DFT results

compound	symmetry	case	functional	remark	result
SrInTaO5	C2/c	holes	HSE06 + SOC	-	thermoelectric power at 900 K and a carrier density of 1e+18 cm⁻³ 792 uV/K; thermoelectric power at 900 K and a carrier density of 1e+19 cm⁻³ 593 uV/K; thermoelectric power at 900 K and a carrier density of 1e+20 cm⁻³ 395 uV/K; thermoelectric power at 900 K and a carrier density of 1e+21 cm⁻³ 198 uV/K
GaIn2BiS6	P21/m	electron carriers	HSE06 + SOC	-	thermoelectric power at 900 K and a carrier density of 1e+18 cm⁻³ -644 uV/K; thermoelectric power at 900 K and a carrier density of 1e+19 cm⁻³ -446 uV/K; thermoelectric power at 900 K and a carrier density of 1e+20 cm⁻³ -252 uV/K; thermoelectric power at 900 K and a carrier density of 1e+21 cm⁻³ -95 uV/K
CrMgO4	Cmcm	electron carriers	r2SCAN + SOC	-	thermoelectric power at 900 K and a carrier density of 1e+18 cm⁻³ -825 uV/K; thermoelectric power at 900 K and a carrier density of 1e+19 cm⁻³ -626 uV/K; thermoelectric power at 900 K and a carrier density of 1e+20 cm⁻³ -429 uV/K; thermoelectric power at 900 K and a carrier density of 1e+21 cm⁻³ -236 uV/K
Pt2Sc2O7	Fd-3m	electrons	r2SCAN + SOC	-	thermoelectric power at 900 K and a carrier density of 1e+18 cm⁻³ -702 uV/K; thermoelectric power at 900 K and a carrier density of 1e+19 cm⁻³ -503 uV/K; thermoelectric power at 900 K and a carrier density of 1e+20 cm⁻³ -307 uV/K; thermoelectric power at 900 K and a carrier density of 1e+21 cm⁻³ -128 uV/K
AuTe2Cl	Cmcm	electron carriers	r2SCAN + SOC	The undoped crystal's own electrons and holes change the coefficient by 10 μV/K or more up to 10²⁰ per cm³ at 300 K, up to 10²¹ at 600 K and up to 10²¹ at 900 K, and the second set's often at heavier doping and lower temperature too. Those values hang on the overlap, and on giving electrons and holes the same relaxation time. r2SCAN can close a real gap. HSE06 gives these bands no gap	thermoelectric power at 900 K and a carrier density of 1e+18 cm⁻³ -9 uV/K; thermoelectric power at 900 K and a carrier density of 1e+19 cm⁻³ -11 uV/K; thermoelectric power at 900 K and a carrier density of 1e+20 cm⁻³ -28 uV/K; thermoelectric power at 900 K and a carrier density of 1e+21 cm⁻³ -102 uV/K
BaSbF5	Pbcm	electron carriers	HSE06 + SOC	-	thermoelectric power at 900 K and a carrier density of 1e+18 cm⁻³ -676 uV/K; thermoelectric power at 900 K and a carrier density of 1e+19 cm⁻³ -478 uV/K; thermoelectric power at 900 K and a carrier density of 1e+20 cm⁻³ -286 uV/K; thermoelectric power at 900 K and a carrier density of 1e+21 cm⁻³ -109 uV/K
La4TiO4Se4	C2/m	electrons	r2SCAN + SOC	The undoped crystal's own electrons and holes change the coefficient by 10 μV/K or more up to 10¹⁸ per cm³ at 600 K and up to 10¹⁹ at 900 K, and the second set's often at heavier doping and lower temperature too. Those values hang on the gap, and on giving electrons and holes the same relaxation time. r2SCAN usually makes a gap too narrow. HSE06 gives these bands a gap of 1.42 eV	thermoelectric power at 900 K and a carrier density of 1e+20 cm⁻³ -262 uV/K; thermoelectric power at 900 K and a carrier density of 1e+21 cm⁻³ -44 uV/K
pyrite-type PtN2	-	p-type carriers	r2SCAN + SOC	-	thermoelectric power at 900 K and a carrier density of 1e+18 cm⁻³ 713 uV/K; thermoelectric power at 900 K and a carrier density of 1e+19 cm⁻³ 515 uV/K; thermoelectric power at 900 K and a carrier density of 1e+20 cm⁻³ 321 uV/K; thermoelectric power at 900 K and a carrier density of 1e+21 cm⁻³ 153 uV/K
CsPO2F2	Pnma	p-type carriers	HSE06 + SOC	The holes are so heavy that they may hop rather than move in bands, which the calculation assumes	thermoelectric power at 900 K and a carrier density of 1e+18 cm⁻³ 848 uV/K; thermoelectric power at 900 K and a carrier density of 1e+19 cm⁻³ 649 uV/K; thermoelectric power at 900 K and a carrier density of 1e+20 cm⁻³ 451 uV/K; thermoelectric power at 900 K and a carrier density of 1e+21 cm⁻³ 250 uV/K
kieserite-type MgSeO4·H2O	C2/c	holes	r2SCAN + SOC	-	thermoelectric power at 900 K and a carrier density of 1e+18 cm⁻³ 830 uV/K; thermoelectric power at 900 K and a carrier density of 1e+19 cm⁻³ 632 uV/K; thermoelectric power at 900 K and a carrier density of 1e+20 cm⁻³ 434 uV/K; thermoelectric power at 900 K and a carrier density of 1e+21 cm⁻³ 241 uV/K
Ag2MgSiS4	I-4	electrons	HSE06 + SOC	-	thermoelectric power at 900 K and a carrier density of 1e+18 cm⁻³ -462 uV/K; thermoelectric power at 900 K and a carrier density of 1e+19 cm⁻³ -268 uV/K; thermoelectric power at 900 K and a carrier density of 1e+20 cm⁻³ -105 uV/K
MoSeS	P-3m1	holes	r2SCAN + SOC	The undoped crystal's own electrons and holes change the coefficient by 10 μV/K or more up to 10¹⁹ per cm³ at 900 K, and the second set's often at heavier doping and lower temperature too. Those values hang on the gap, and on giving electrons and holes the same relaxation time. r2SCAN usually makes a gap too narrow. HSE06 gives these bands a gap of 1.26 eV	thermoelectric power at 900 K and a carrier density of 1e+18 cm⁻³ 96 uV/K; thermoelectric power at 900 K and a carrier density of 1e+19 cm⁻³ 397 uV/K; thermoelectric power at 900 K and a carrier density of 1e+20 cm⁻³ 226 uV/K; thermoelectric power at 900 K and a carrier density of 1e+21 cm⁻³ 68 uV/K
K2NaBP2	C2/m	holes	HSE06 + SOC	-	thermoelectric power at 900 K and a carrier density of 1e+18 cm⁻³ 727 uV/K; thermoelectric power at 900 K and a carrier density of 1e+19 cm⁻³ 529 uV/K; thermoelectric power at 900 K and a carrier density of 1e+20 cm⁻³ 331 uV/K; thermoelectric power at 900 K and a carrier density of 1e+21 cm⁻³ 141 uV/K
CuCaTeF	P4/nmm	p-type carriers	HSE06 + SOC	-	thermoelectric power at 900 K and a carrier density of 1e+18 cm⁻³ 673 uV/K; thermoelectric power at 900 K and a carrier density of 1e+19 cm⁻³ 476 uV/K; thermoelectric power at 900 K and a carrier density of 1e+20 cm⁻³ 286 uV/K; thermoelectric power at 900 K and a carrier density of 1e+21 cm⁻³ 129 uV/K
Sc(NH3)Cl3	P-1	holes	HSE06 + SOC	-	thermoelectric power at 900 K and a carrier density of 1e+18 cm⁻³ 781 uV/K; thermoelectric power at 900 K and a carrier density of 1e+19 cm⁻³ 582 uV/K; thermoelectric power at 900 K and a carrier density of 1e+20 cm⁻³ 385 uV/K; thermoelectric power at 900 K and a carrier density of 1e+21 cm⁻³ 195 uV/K
In2Cu2Se3S	C2	p-type carriers	r2SCAN + SOC	The undoped crystal's own electrons and holes change the coefficient by 10 μV/K or more up to 10¹⁸ per cm³ at 300 K, up to 10¹⁹ at 600 K and up to 10²⁰ at 900 K, and the second set's often at heavier doping and lower temperature too. Those values, of which some even have their sign reversed, hang on the gap, and on giving electrons and holes the same relaxation time. r2SCAN usually makes a gap too narrow. HSE06 gives these bands a gap of 0.85 eV	thermoelectric power at 900 K and a carrier density of 1e+18 cm⁻³ -72 uV/K; thermoelectric power at 900 K and a carrier density of 1e+19 cm⁻³ -16 uV/K; thermoelectric power at 900 K and a carrier density of 1e+20 cm⁻³ 278 uV/K; thermoelectric power at 900 K and a carrier density of 1e+21 cm⁻³ 164 uV/K
Ag4P2S7	C2/c	electron carriers	r2SCAN + SOC	-	thermoelectric power at 900 K and a carrier density of 1e+18 cm⁻³ -665 uV/K; thermoelectric power at 900 K and a carrier density of 1e+19 cm⁻³ -467 uV/K; thermoelectric power at 900 K and a carrier density of 1e+20 cm⁻³ -271 uV/K
Al2MgSe4	I-4	electron carriers	HSE06 + SOC	-	thermoelectric power at 900 K and a carrier density of 1e+18 cm⁻³ -586 uV/K; thermoelectric power at 900 K and a carrier density of 1e+19 cm⁻³ -390 uV/K; thermoelectric power at 900 K and a carrier density of 1e+20 cm⁻³ -215 uV/K; thermoelectric power at 900 K and a carrier density of 1e+21 cm⁻³ -87 uV/K
AlVO4	Cmcm	holes	HSE06 + SOC	-	thermoelectric power at 900 K and a carrier density of 1e+18 cm⁻³ 756 uV/K; thermoelectric power at 900 K and a carrier density of 1e+19 cm⁻³ 558 uV/K; thermoelectric power at 900 K and a carrier density of 1e+20 cm⁻³ 362 uV/K; thermoelectric power at 900 K and a carrier density of 1e+21 cm⁻³ 180 uV/K
PdSe6Br2	P-1	electron carriers	HSE06 + SOC	-	thermoelectric power at 900 K and a carrier density of 1e+18 cm⁻³ -745 uV/K; thermoelectric power at 900 K and a carrier density of 1e+19 cm⁻³ -547 uV/K; thermoelectric power at 900 K and a carrier density of 1e+20 cm⁻³ -349 uV/K; thermoelectric power at 900 K and a carrier density of 1e+21 cm⁻³ -150 uV/K
Pb4ZrTi3O12	I4mm	electrons	r2SCAN + SOC	-	thermoelectric power at 900 K and a carrier density of 1e+18 cm⁻³ -711 uV/K; thermoelectric power at 900 K and a carrier density of 1e+19 cm⁻³ -513 uV/K; thermoelectric power at 900 K and a carrier density of 1e+20 cm⁻³ -314 uV/K; thermoelectric power at 900 K and a carrier density of 1e+21 cm⁻³ -119 uV/K
BiYO4	P21/c	p-type carriers	r2SCAN + SOC	The undoped crystal's own electrons and holes change the coefficient by 10 μV/K or more up to 10¹⁸ per cm³ at 900 K, and the second set's often at heavier doping and lower temperature too. Those values hang on the gap, and on giving electrons and holes the same relaxation time. r2SCAN usually makes a gap too narrow. HSE06 gives these bands a gap of 2.29 eV; The holes are so heavy that they may hop rather than move in bands, which the calculation assumes	thermoelectric power at 900 K and a carrier density of 1e+18 cm⁻³ 796 uV/K; thermoelectric power at 900 K and a carrier density of 1e+19 cm⁻³ 646 uV/K; thermoelectric power at 900 K and a carrier density of 1e+20 cm⁻³ 448 uV/K; thermoelectric power at 900 K and a carrier density of 1e+21 cm⁻³ 252 uV/K
Bi2Pd2HfMg	I-42d	electron carriers	HSE06 + SOC	-	thermoelectric power at 900 K and a carrier density of 1e+18 cm⁻³ 22 uV/K; thermoelectric power at 900 K and a carrier density of 1e+19 cm⁻³ 11 uV/K; thermoelectric power at 900 K and a carrier density of 1e+20 cm⁻³ -85 uV/K; thermoelectric power at 900 K and a carrier density of 1e+21 cm⁻³ -120 uV/K
Zr2Sr3O7	I4/mmm	p-type carriers	r2SCAN + SOC	-	thermoelectric power at 900 K and a carrier density of 1e+18 cm⁻³ 817 uV/K; thermoelectric power at 900 K and a carrier density of 1e+19 cm⁻³ 619 uV/K; thermoelectric power at 900 K and a carrier density of 1e+20 cm⁻³ 422 uV/K; thermoelectric power at 900 K and a carrier density of 1e+21 cm⁻³ 234 uV/K
MoWS4	P-6m2	p-type carriers	r2SCAN + SOC	The undoped crystal's own electrons and holes change the coefficient by 10 μV/K or more up to 10¹⁸ per cm³ at 900 K, and the second set's often at heavier doping and lower temperature too. Those values hang on the gap, and on giving electrons and holes the same relaxation time. r2SCAN usually makes a gap too narrow. HSE06 gives these bands a gap of 1.34 eV	thermoelectric power at 900 K and a carrier density of 1e+18 cm⁻³ 439 uV/K; thermoelectric power at 900 K and a carrier density of 1e+19 cm⁻³ 392 uV/K; thermoelectric power at 900 K and a carrier density of 1e+20 cm⁻³ 204 uV/K; thermoelectric power at 900 K and a carrier density of 1e+21 cm⁻³ 89 uV/K
corundum-type In2S3	-	electron carriers	r2SCAN + SOC	-	thermoelectric power at 900 K and a carrier density of 1e+18 cm⁻³ -352 uV/K; thermoelectric power at 900 K and a carrier density of 1e+19 cm⁻³ -172 uV/K
PrOBr	P4/nmm	p-type carriers	HSE06	-	thermoelectric power at 900 K and a carrier density of 1e+18 cm⁻³ 833 uV/K; thermoelectric power at 900 K and a carrier density of 1e+19 cm⁻³ 635 uV/K; thermoelectric power at 900 K and a carrier density of 1e+20 cm⁻³ 436 uV/K; thermoelectric power at 900 K and a carrier density of 1e+21 cm⁻³ 240 uV/K
Al2ZnTeSe3	P1	electron carriers	r2SCAN + SOC	-	thermoelectric power at 900 K and a carrier density of 1e+18 cm⁻³ -533 uV/K; thermoelectric power at 900 K and a carrier density of 1e+19 cm⁻³ -341 uV/K; thermoelectric power at 900 K and a carrier density of 1e+20 cm⁻³ -185 uV/K
Hg3MgSe4	P-43m	p-type carriers	HSE06 + SOC	-	thermoelectric power at 900 K and a carrier density of 1e+18 cm⁻³ 108 uV/K; thermoelectric power at 900 K and a carrier density of 1e+19 cm⁻³ 468 uV/K; thermoelectric power at 900 K and a carrier density of 1e+20 cm⁻³ 289 uV/K; thermoelectric power at 900 K and a carrier density of 1e+21 cm⁻³ 135 uV/K
SnAu2SrS4	I222	p-type carriers	r2SCAN + SOC	The undoped crystal's own electrons and holes change the coefficient by 10 μV/K or more up to 10¹⁸ per cm³ at 900 K, and the second set's often at heavier doping and lower temperature too. Those values hang on the gap, and on giving electrons and holes the same relaxation time. r2SCAN usually makes a gap too narrow. HSE06 gives these bands a gap of 1.50 eV	thermoelectric power at 900 K and a carrier density of 1e+18 cm⁻³ 578 uV/K; thermoelectric power at 900 K and a carrier density of 1e+19 cm⁻³ 394 uV/K; thermoelectric power at 900 K and a carrier density of 1e+20 cm⁻³ 203 uV/K; thermoelectric power at 900 K and a carrier density of 1e+21 cm⁻³ 55 uV/K
double perovskite BiNaCs2F6	-	p-type carriers	HSE06 + SOC	The holes are so heavy that they may hop rather than move in bands, which the calculation assumes	thermoelectric power at 900 K and a carrier density of 1e+18 cm⁻³ 832 uV/K; thermoelectric power at 900 K and a carrier density of 1e+19 cm⁻³ 634 uV/K; thermoelectric power at 900 K and a carrier density of 1e+20 cm⁻³ 435 uV/K; thermoelectric power at 900 K and a carrier density of 1e+21 cm⁻³ 231 uV/K
Ca2NBr	R-3m	p-type carriers	HSE06 + SOC	The holes are so heavy that they may hop rather than move in bands, which the calculation assumes	thermoelectric power at 900 K and a carrier density of 1e+18 cm⁻³ 936 uV/K; thermoelectric power at 900 K and a carrier density of 1e+19 cm⁻³ 738 uV/K; thermoelectric power at 900 K and a carrier density of 1e+20 cm⁻³ 540 uV/K; thermoelectric power at 900 K and a carrier density of 1e+21 cm⁻³ 341 uV/K